First-principles data

When tetragonal Mg-Pd-Sn compound MgPd6Sn in P4/mmm is calculated with r2SCAN meta-GGA, the absorptive part of the interband relative permittivity at 0.5 eV is 49, the absorptive part of the interband relative permittivity at 0.75 eV is 41, the absorptive part of the interband relative permittivity at 1 eV is 41, the absorptive part of the interband relative permittivity at 1.25 eV is 34, the absorptive part of the interband relative permittivity at 1.5 eV is 34 and the absorptive part of the interband relative permittivity at 2 eV is 25.
We ran r2SCAN meta-GGA on orthorhombic niobium copper silicide NbCuSi in Pnma and found that its absorptive part of the interband relative permittivity at 0.5 eV is 75, its absorptive part of the interband relative permittivity at 0.75 eV is 47, its absorptive part of the interband relative permittivity at 1 eV is 33, its absorptive part of the interband relative permittivity at 1.25 eV is 28, its absorptive part of the interband relative permittivity at 1.5 eV is 22 and its absorptive part of the interband relative permittivity at 2 eV is 20.
When hexagonal Ti4C2AsSe in P-6m2 is calculated with r2SCAN meta-GGA, the absorptive part of the interband relative permittivity at 3 eV is 12 and the absorptive part of the interband relative permittivity at 5 eV is 13.
We ran r2SCAN meta-GGA on VW4Mo4 in Fmmm and found that its absorptive part of the interband relative permittivity at 3 eV is 21 and its absorptive part of the interband relative permittivity at 5 eV is 26.